compound & symmetry & case & functional & remark & result \\
\hline
IrPdLaO6 & No. 163 & - & r²SCAN & - & energy separation to the next valence band of the same spin 0.38 eV \\
ZnNi9Hf2 & No. 123 & - & r²SCAN & - & ⟨q_Bader⟩(Hf) 1.59 e; ⟨q_Bader⟩(Ni) -0.39 e; ⟨q_Bader⟩(Zn) 0.31 e \\
2H-NbTe2 & - & neutral Te self-interstitial, simulation box of 24 atoms & r²SCAN+rVV10 & - & DOS near EF (about ±0.4 eV) 0.425 states/eV per atom \\
BaC4O4 & No. 140 & temperature: 600 K & r²SCAN & - & median heat-carrier speed 2.4 km/s \\
PbRa3O & No. 194 & temperature: 300 & a constant relaxation time in r²SCAN with spin-orbit coupling & - & Seebeck coefficient S at 300 K and zero doping 73 μV K⁻¹ \\
RuFePd2Sr2Ge4 & No. 21 & - & HSE & doubtful: the cell isn't fully relaxed & magnetic moment 0.32 Bohr magnetons per atom \\
Rh2Se3O9 & No. 176 & - & r²SCAN & - & root-mean-square displacement of Rh along one axis at 298 K 0.082 angstrom; root-mean-square displacement of Se along one axis at 298 K 0.086 angstrom; root-mean-square displacement of O along one axis at 298 K 0.107 angstrom \\
Ba2ZnO3 & C2/c & B substituting for Zn, 1 in 4 & BEEF-vdW & - & M_tot per cell 0.938 Bohr magnetons; largest on-site spin moment 0.051 Bohr magnetons \\
PtZnTeO6 & No. 102 & temperature: 600 K & r²SCAN & - & median mean free path of heat carriers 26 nm; median heat-carrier speed 3.2 km/s; median relaxation time of heat-carrying phonons 7.3 ps \\
MgEuCsS3 & No. 63 & - & r²SCAN+rVV10 & - & enthalpy of formation -1.77 eV per atom \\
Zr2TiPd4Sb4 & I-42m & - & r²SCAN & - & maximum thickness-shear electromechanical coupling coefficient k² 0.0 %; maximum clamped-film piezoelectric constant e31,f 0.02 C m⁻²; maximum harvesting FOM (e31,f)²/(ε_0ε_r) 0 GPa \\
Nb6Sr14O29 (10-1) surface & No. 1 & - & r²SCAN & perhaps lowered by a distortion & surface energy σ 0.91 J m⁻² \\
Hf4AsGeN2 & No. 187 & - & WC & doubtful: it includes the strain energy of another functional's geometry & enthalpy of formation -1.29 eV per atom \\
NiPd2CoGe8 & No. 5 & - & r²SCAN & - & a-axis length 5.884 angstrom; unit-cell parameter b 11.18 angstrom; c-axis lattice parameter 5.810 angstrom; ρ_calc 7.919 g cm⁻³; average nearest-neighbor distance 2.510 angstrom; interaxial angle β in the conventional cell 90.13 deg \\
Al2PtRu & No. 123 & - & r²SCAN & - & V/N 13.6 Å³/atom \\
Pt6NiFe2 & No. 69 & - & r²SCAN & - & plasma frequency 6.17 eV; Fermi velocity vF (rms) 7.01 ×10⁵ m/s; ρλ 10.5 ×10⁻¹⁶ Ω m²; smallest principal plasma frequency 5.58 eV; ωp,max 6.51 eV; best-axis ρλ 9.18 ×10⁻¹⁶ Ω m² \\